Calculated properties

With DFT (PBEsol), we obtain for orthorhombic Ag2SnS2Te (Cmc2_1) a cell volume V (24 atoms) of 629.0 Å³.